When GaSb is calculated with HSEsol, the TO phonon at Γ is 232 cm⁻¹. In the lab, it shows a zone-centre TO phonon of 6.92 THz (cubic). We ran revPBE+D3 on double perovskite Ba2MgWO6 in Fm-3m (remark: the highest polar mode's) and found that its TO phonon at Γ is 587 cm⁻¹.